With r²SCAN, we obtain for monoclinic hafnium niobium oxide HfNbO₄ [P2₁/c, No. 14] a states at the Fermi level of 0.12 per eV per atom. With HSE06 + spin-orbit coupling, we obtain for orthorhombic strontium arsenide Sr₃As₄ [Fdd2, No. 43] a undoped Seebeck coefficient with scattering by density of states (600 K) of -869 μV/K and a undoped Seebeck coefficient with scattering by density of states (900 K) of -570 μV/K. Calculations on monoclinic Hg₃(SO₄)₂(OH)₂·H₂O [C2/c, No. 15] with r²SCAN+rVV10 yield an elastic constant (C11) of 73.5 GPa, an elastic constant (C12) of 33.8 GPa, an elastic constant (C13) of 27.2 GPa, an elastic constant (C22) of 119 GPa, an elastic constant (C23) of 48.7 GPa and an elastic constant (C33) of 66.3 GPa. Calculations on tetragonal indium aluminum fluoride In₂AlF₅ [I4mm, No. 107] with r²SCAN+rVV10 yield an energy above hull of 152 meV/atom, a cohesive energy of 4.43 eV/atom and a density of 3.92 g/cm³. Calculations on a film of cubic CoGa(110) on orthorhombic AlGaN₂(100) [wurtzite (11-20)] with r²SCAN+rVV10 (remark: this method failed a lab check: work of separation) yield a work of separation of 1.52 J/m². With r²SCAN, we obtain for 121Sb Mössbauer spectroscopy of orthorhombic palladium indium antimonide Pd₃In₂Sb [Cmcm, No. 63] an isomer shift against InSb (Sb) of 0.30 mm/s, a quadrupole coupling (Sb) of 1.85 mm/s, a field gradient Vzz (Sb) of -4.21 ×10²¹ V/m² and a field gradient's asymmetry (Sb) of 0.51. With r²SCAN, we obtain for orthorhombic Ho-Zn compound HoZn₂ [Imma, No. 74] a superconducting temperature at other mu star without 4f moments (0.10) of 0.89 K and a superconducting temperature at other mu star without 4f moments (0.16) of 0.19 K. Calculations on BaAgZn2 [Fm-3m] with LDA yield a computed band gap of 0.00 eV. Calculations on tetragonal lithium cadmium gallium telluride LiCd₂GaTe₄ [I4̄2m, No. 121] with r²SCAN yield a static dielectric constant of 10.0. With HSE06 + spin-orbit coupling, we obtain for holes in tetragonal zirconium titanium oxide Zr₂TiO₆ [P4₂/mnm, No. 136] a Seebeck coefficient at 900 K (doping 1e+18 per cm³) of 717 μV/K, a Seebeck coefficient at 900 K (doping 1e+19 per cm³) of 519 μV/K, a Seebeck coefficient at 900 K (doping 1e+20 per cm³) of 322 μV/K and a Seebeck coefficient at 900 K (doping 1e+21 per cm³) of 143 μV/K. With r²SCAN, we obtain for the (La_Hf–Y_Zr) defect complex in ordered Hf₀.₅Zr₀.₅O₂ [Pc, No. 7] (chemically ordered alloy) a transition level above valence band (0/-2) of 0.26 eV. With r²SCAN+D4, we obtain for RbZn2BO3Br2 [R32] a lowest optical phonon at the zone centre (negative if imaginary) of 30.64 cm⁻¹, a mean electronic relative permittivity of 2.556, a long-wavelength refractive index (mean over directions) of 1.599 and a birefringence (extraordinary less ordinary index) of 0.035. Calculations on SrSeS2 [C2/c] with r²SCAN+rVV10 yield a hole mass (at 3° from [10−1]) of 1.5 m_e, a hole mass (along b) of 1.8 m_e and a hole mass (at 4° from [101]) of 4.2 m_e. Calculations on NbPd6Ag [P4/mmm] with r²SCAN yield an interband ε2 (3 eV) of 20 and an interband ε2 (5 eV) of 6.5. With LDA, we obtain for cubic Mg-Ti-Fe compound MgTiFe₄ [F4̄3m, No. 216] (uniaxially strained by +1% along [111]) a magnetic moment of 0.79 μB/atom. With MACE-MPA-0 (machine-learned potential), we obtain for Fe substituting for Ru (next to 7 Ru and 6 Si) in Ru5Si3 [Pbam] (1 in 20) a substitution energy of 0.35 eV. Calculations on orthorhombic strontium yttrium copper selenide SrYCuSe₃ [Cmcm, No. 63] with r²SCAN yield an electron effective mass of 0.63 m_e. With r²SCAN, we obtain for CeMgNi4 [F-43m] a field gradient Vzz (Ce) of 0.00 ×10²¹ V/m², a field gradient Vzz (Mg) of 0.00 ×10²¹ V/m², a field gradient Vzz (Ni) of -3.82 ×10²¹ V/m², a field gradient's asymmetry (Ni) of 0.00, a quadrupole coupling size (Ni) of 15.0 MHz and a highest NQR line (Ni) of 7.48 MHz. With r²SCAN+D4, we obtain for trigonal Sc₂CI₂ [P3̄m1, No. 164] a barrier to sliding of 0.87 meV/Å² and a barrier to sliding, at the harder gap if there are two of 0.87 meV/Å². Calculations on the rhombohedral manganese iron silicide Mn₃FeSi₄ (011̄2) surface [R3, No. 146] (Si-terminated, with MnSi and Mn beneath) with r²SCAN yield a work function of 4.69 eV. With HSE, we obtain for a (0 1 0)-oriented surface of jeppeite (potassium hexatitanate) (K₂Ti₆O₁₃-terminated, with K₂Ti₆O₁₃ beneath, from the bulk band edges) a surface ionization energy of 7.19 eV. With HSE, we obtain for tetragonal rubidium sodium rhenium oxide Rb₂NaReO₄ [I4̄, No. 82] a computed least direct gap of 3.14 eV, a computed band gap with spin-orbit coupling of 2.92 eV and a computed least direct gap with spin-orbit coupling of 3.12 eV. Calculations on a B_Al center in orthorhombic CaAlO(BO₃) [Ccc2, No. 37] with r²SCAN with HSE06 band edges yield a unpaired electrons (charge +1) of 1 and a unpaired electrons (charge 0) of 0.00. Calculations on orthorhombic La₄SnTeSe₂ [Imma, No. 74] with r²SCAN+rVV10 yield a shear modulus of 34.3 GPa, a Young's modulus of 87.2 GPa, a Poisson ratio of 0.27, a density of 6.35 g/cm³, a hydrostatic bulk modulus of 63.2 GPa and a universal anisotropy index of 2.1.